First-principles data

formula & symmetry & method & remark & result \\
\hline
BaSr4Ca & C2/m, monoclinic & r2SCAN meta-GGA & - & E_above_hull 10 meV per atom; cohesive energy Ec 1.88 eV atom⁻¹; total density of states (TDOS) at EF 0.85 per eV per atom; Sommerfeld parameter γ from the bare DOS at EF 12.06 mJ/(mol K²); volumetric mass density 2.59 g/cc \\
CaAg4Al & Cmmm, orthorhombic & r2SCAN meta-GGA & - & E_above_hull 0.0 meV per atom; cohesive energy Ec 3.08 eV atom⁻¹; total density of states (TDOS) at EF 0.42 per eV per atom; Sommerfeld parameter γ from the bare DOS at EF 5.88 mJ/(mol K²); volumetric mass density 6.88 g/cc \\
SrIn3Al & I4mm, tetragonal & r2SCAN meta-GGA & - & E_above_hull 24 meV per atom; cohesive energy Ec 2.88 eV atom⁻¹; total density of states (TDOS) at EF 0.19 per eV per atom; Sommerfeld parameter γ from the bare DOS at EF 2.20 mJ/(mol K²); volumetric mass density 5.61 g/cc \\
SnAs3Te6 & P21/m, monoclinic & r2SCAN+rVV10 & - & E_above_hull 30 meV per atom; cohesive energy Ec 2.80 eV atom⁻¹; total density of states (TDOS) at EF 0.28 per eV per atom; Sommerfeld parameter γ from the bare DOS at EF 6.7 mJ/(mol K²); volumetric mass density 6.01 g/cc; DFT+SOC formation energy -0.030 eV atom⁻¹ \\
U4Pt11Ga20 & C2/m, monoclinic & r2SCAN meta-GGA & - & E_above_hull 0.0 meV per atom; cohesive energy Ec 4.75 eV atom⁻¹; total density of states (TDOS) at EF 0.41 per eV per atom; Sommerfeld parameter γ from the bare DOS at EF 33.9 mJ/(mol K²); volumetric mass density 12.39 g/cc; DFT+SOC formation energy -0.700 eV atom⁻¹ \\
CrRh9Ir2 & P4/mmm, tetragonal & r2SCAN meta-GGA & - & E_above_hull 22 meV per atom; cohesive energy Ec 5.61 eV atom⁻¹; total density of states (TDOS) at EF 1.04 per eV per atom; Sommerfeld parameter γ from the bare DOS at EF 29.4 mJ/(mol K²); volumetric mass density 13.72 g/cc; DFT+SOC formation energy -0.057 eV atom⁻¹ \\
TaCrPt2 & P4/mmm, tetragonal & r2SCAN meta-GGA & - & E_above_hull 89 meV per atom; cohesive energy Ec 6.22 eV atom⁻¹; total density of states (TDOS) at EF 0.92 per eV per atom; Sommerfeld parameter γ from the bare DOS at EF 8.64 mJ/(mol K²); volumetric mass density 17.09 g/cc; DFT+SOC formation energy -0.522 eV atom⁻¹ \\
Pd4GaBi5 & C2/m, monoclinic & r2SCAN meta-GGA & - & E_above_hull 80 meV per atom; cohesive energy Ec 3.31 eV atom⁻¹; total density of states (TDOS) at EF 0.39 per eV per atom; Sommerfeld parameter γ from the bare DOS at EF 9.2 mJ/(mol K²); volumetric mass density 10.69 g/cc; DFT+SOC formation energy -0.209 eV atom⁻¹ \\
TbIr2Si2 & P4/nmm & r2SCAN meta-GGA & 4f levels left out & E_above_hull 29 meV per atom; total density of states (TDOS) at EF 0.44 per eV per atom; Sommerfeld parameter γ from the bare DOS at EF 5.20 mJ/(mol K²); volumetric mass density 12 g/cc; DFT+SOC formation energy -1.151 eV atom⁻¹ \\
Sr2Au4GaSi3 & P-4m2 & r2SCAN meta-GGA & - & E_above_hull 13 meV per atom; cohesive energy Ec 3.96 eV atom⁻¹; total density of states (TDOS) at EF 0.37 per eV per atom; Sommerfeld parameter γ from the bare DOS at EF 8.8 mJ/(mol K²); volumetric mass density 9.18 g/cc; DFT+SOC formation energy -0.571 eV atom⁻¹ \\
Sr3IrIn3Ge2 & P-62m, hexagonal & r2SCAN meta-GGA & - & E_above_hull 94 meV per atom; cohesive energy Ec 3.63 eV atom⁻¹; total density of states (TDOS) at EF 0.70 per eV per atom; Sommerfeld parameter γ from the bare DOS at EF 14.85 mJ/(mol K²); volumetric mass density 6.95 g/cc; DFT+SOC formation energy -0.575 eV atom⁻¹ \\
LaCo2Ga2 & P4/nmm, tetragonal & r2SCAN meta-GGA & - & E_above_hull 199 meV per atom; cohesive energy Ec 4.10 eV atom⁻¹; total density of states (TDOS) at EF 0.59 per eV per atom; Sommerfeld parameter γ from the bare DOS at EF 6.95 mJ/(mol K²); volumetric mass density 7.35 g/cc \\